Co₁₀GaB₃ (No. 225), interstitial carbon by DFT (r2SCAN) (remark: with one B atom pushed out of its site) → ΔV on adding one C atom 0.6 Å³